First-principles data

FeSbTe (P2₁/c) by DFT-r2SCAN → d ln μ/d ln V of the magnetic moment μ 4.29, hydrostatic bulk modulus 66.5 GPa